Computed values

r2SCAN+rVV10 run on Ga2 O5 Sn2 [P2_1/c, monoclinic] finished: mass density = 6.35 g/cc, E_hull (compound itself excluded from the hull) = 39 meV/atom, cohesive energy (E_coh) = 4.83 eV/atom
DFT-r2SCAN run on La8Sn2Ge [C2/m] finished: mass density = 6.62 g/cc
r2SCAN+rVV10 run on a-(Hf0.54Zr0.46)O2 (remark: a learned potential made the glass) finished: ρ = 7.57 g/cc
r2SCAN+rVV10 run on rhombohedral Sb finished: mass density = 6.59 g/cc, E_hull (compound itself excluded from the hull) = 0 meV/atom, cohesive energy (E_coh) = 2.80 eV/atom, Fermi-level density of states = 0.07 per eV per atom; vs observed: density 6.68 g/cm³ (α), cohesive energy 2.75 eV per atom (rhombohedral)
DFT-r2SCAN run on Mn1 Ru2 Sn1 [I4/mmm, tetragonal] finished: mass density = 10.43 g/cc, E_hull (compound itself excluded from the hull) = 29 meV/atom, cohesive energy (E_coh) = 4.96 eV/atom, Fermi-level density of states = 0.52 per eV per atom
DFT-r2SCAN run on V13S25 [P-3] finished: mass density = 3.50 g/cc, E_hull (compound itself excluded from the hull) = 24 meV/atom, cohesive energy (E_coh) = 4.59 eV/atom
r2SCAN+rVV10 run on amorphous Zn62In38 oxide (remark: a learned potential made the glass) finished: ρ = 6.134 g/cc, Young's modulus E = 97.2 GPa, mean cationic coordination number ⟨CN⟩ = 4.62, mean bond length = 2.059 angstrom, per-atom formation energy = -1.63 eV/atom
DFT-r2SCAN run on C1 Fe4 Ga2 Mn2 [P4/mmm, tetragonal] finished: mass density = 7.40 g/cc
DFT-r2SCAN run on C6 F2 Li1 Ta6 [P-4m2, tetragonal] finished: mass density = 11.75 g/cc, E_hull (compound itself excluded from the hull) = 44 meV/atom, cohesive energy (E_coh) = 7.65 eV/atom, Fermi-level density of states = 0.19 per eV per atom
DFT-r2SCAN run on tetragonal tungsten bronze NaBa2Nb5O15 [P4bm, tetragonal] finished: mass density = 5.27 g/cc, E_hull (compound itself excluded from the hull) = 12 meV/atom, cohesive energy (E_coh) = 6.50 eV/atom; vs observed: NaBa2Nb5O15 (phase not stated): density 5.41 g/cm³ (single crystal)
r2SCAN+U run on As1 Co1 Ge1 O6 [C2/c, monoclinic] finished: mass density = 5.83 g/cc
DFT-r2SCAN run on Hf1 Si2 W2 Zr1 [Amm2, orthorhombic] finished: mass density = 11.41 g/cc, mean NN distance = 2.572 angstrom, lattice parameter a = 3.444 angstrom, lattice parameter b = 4.682 angstrom, c-axis length = 12.51 angstrom, ⟨d_NN⟩ (Zr site, 10-fold coordination) = 2.881 angstrom
r2SCAN+rVV10 run on amorphous Al51La36Zn13 oxide (remark: a learned potential made the glass) finished: ρ = 4.743 g/cc, Young's modulus E = 88.339 GPa, mean cationic coordination number ⟨CN⟩ = 5.161, mean bond length = 2.152 angstrom, per-atom formation energy = -3.248 eV/atom
r2SCAN+rVV10 run on a-ZnInWOx (Zn:In:W = 68:24:8) (remark: a learned potential made the glass) finished: ρ = 6.171 g/cc, Young's modulus E = 86.166 GPa, mean cationic coordination number ⟨CN⟩ = 4.551, mean bond length = 2.018 angstrom, per-atom formation energy = -1.699 eV/atom
DFT-r2SCAN run on amorphous Zr–Pt–P alloy (50 at.% Zr, 35 at.% Pt and 15 at.% P) (remark: a learned potential made the glass) finished: ρ = 10.372 g/cc, mean coordination number ⟨r⟩ = 11.485, mean bond length = 2.975 angstrom, per-atom formation energy = -1.047 eV/atom
a learned potential run on a-AlSiMgOx (Al:Si:Mg = 41:33:26) finished: ρ = 2.660 g/cc, total atomic number density = 79.294 atoms/nm³, mean cationic coordination number = 4.319